Computed values

| compound | space group | system | functional | result |
|---|---|---|---|---|
| SrPd₂Au | R3̄m | - | r²SCAN | real permittivity ε′ at 633 nm -3.2; imaginary part of the relative permittivity at 633 nm 21 |
| Sr2Ga3 | Fdd2 | - | r²SCAN | free-carrier plasma frequency 2.76 eV; rms Fermi velocity ⟨v_F²⟩^(1/2) 3.76 ×10⁵ m/s; bulk resistivity × electron mean free path 28.2 ×10⁻¹⁶ Ω m²; smallest intraband plasma frequency 2.31 eV; highest plasma frequency ωp in any direction 3.43 eV; product of resistivity and electron mean free path along the most favourable axis 20.2 ×10⁻¹⁶ Ω m² |
| Ba₂OSe | P4/nmm | hole transport | r2SCAN + SOC | S (900 K, doping 1e+18 cm⁻³) 784 uV/K; S (900 K, doping 1e+19 cm⁻³) 586 uV/K; S (900 K, doping 1e+20 cm⁻³) 389 uV/K; S (900 K, doping 1e+21 cm⁻³) 197 uV/K |
| Pd₃BiP | Pnma | - | r²SCAN | E_f -0.4 eV atom⁻¹ |
| W₂C₃ | Imm2 | - | r²SCAN | average DOS within approximately ±0.4 eV of the Fermi level 0.343 states/eV per atom |
| PbNiIO6 | P312 | - | HSE | theoretical band gap 1.7 eV |
| Fe2PtNiN | P4/mmm | at 10 GPa | GGA-PBEsol | volume per atom 10 Å³ per atom |
| Ba₂CuAu₄Sb₃ | P4̄m2 | - | r²SCAN | lattice parameter a 4.787 angstrom; unit-cell parameter c 11.02 angstrom; mass density 9.807 g/cm3; ⟨dNN⟩ 2.921 angstrom; average distance between Cu and its 4 nearest neighbours 2.706 angstrom |